Computed values

| Crystal | Space group | Theory | Result |
|---|---|---|---|
| AlMo4S8 | F-43m | r²SCAN | average frequency weighted by the Al partial VDOS 327 cm-1; average frequency weighted by the Mo partial VDOS 224 cm-1; average frequency weighted by the S partial VDOS 302 cm-1 |
| Al<sub>3</sub>AcSrO<sub>7</sub> | Cmm2, no. 35 | r²SCAN | average frequency weighted by the Sr partial VDOS 136 cm-1; average frequency weighted by the Al partial VDOS 485 cm-1; average frequency weighted by the Ac partial VDOS 102 cm-1; average frequency weighted by the O partial VDOS 453 cm-1 |